According to HSE06 with spin–orbit coupling, conduction-band electrons in Cu₂P₇ (C2/m, No. 12) has a thermopower at room temperature for a doping level of 1e+18 cm⁻³ of -488 μV K⁻¹, a thermopower at room temperature for a doping level of 1e+19 cm⁻³ of -296 μV K⁻¹, a thermopower at room temperature for a doping level of 1e+20 cm⁻³ of -136 μV K⁻¹ and a thermopower at room temperature for a doping level of 1e+21 cm⁻³ of -30 μV K⁻¹.
According to r²SCAN+rVV10, ReNaO₂F₄ (P-42₁m, No. 113) has a calculated min. direct gap of 3.79 eV and a calculated band gap including spin-orbit coupling of 3.68 eV.
At the Boltzmann equation in r²SCAN+rVV10 level, BaCsP (Pbcn, No. 60) (temperature: 300) shows an average lattice thermal conductivity at room temperature (r2SCAN+rVV10) of 0.61 W/(m·K), a κ_lat along the lowest-conductivity axis (T = 300 K, BTE, r²SCAN) of 0.52 W/(m·K), a highest-to-lowest directional ratio of lattice thermal conductivity κ_l at room temperature obtained by solving the BTE with r2SCAN force constants of 1.42, an average frequency-normalised phonon linewidth at room temperature (Boltzmann transport, r2SCAN) of 3.18 % and a proportion of κ_L due to wave-like phonon tunnelling at room temperature (Boltzmann equation, r2SCAN) of 21.14 %.
According to r²SCAN, Zn4GaAlAs2Se4 (P2) has a volumetric mass density of 4.99 g/cm3, a formation energy ΔE_cp relative to the most competing phases of 39 meV/atom and an atomisation energy per atom of 3.06 eV per atom.
According to r²SCAN+U, Fr3WF7 (P4/mbm) has an energy above the convex hull of 0.0 meV/atom and a volumetric mass density of 6.66 g/cm3.
According to r²SCAN, the XPS Zn 2p signal of Zn₂Ta (P6₃/mmc, No. 194) (reference: zinc, in space group 194) has a binding energy with respect to E_F of 1021.22 eV, a core-level ΔE_b of -0.58 eV, an initial-state CLS of -0.37 eV and a screening contribution to the core-level shift of -0.22 eV.
According to r²SCAN with spin–orbit coupling, conduction-band electrons in Pt₄ZrHf₂Sb₄ (I-42m, No. 121) (remark: The undoped crystal's own electrons and holes change the coefficient by 10 μV/K or more up to 10¹⁸ per cm³ at 900 K, and the second set's often at heavier doping and lower temperature too. Those values hang on the gap, and on giving electrons and holes the same relaxation time. HSE06 gives these bands a gap of 1.33 eV) has a maximum PF/τ at room temperature with a Seebeck coefficient of at least 100 μV/K in magnitude of 16 ×10¹⁰ W/(m K² s).
According to r²SCAN, MgCuAl3 (Pnma) has a CIE 1976 lightness of 88, a CIE a* of 1, a yellowness (b*) of -2 and a C* of 3.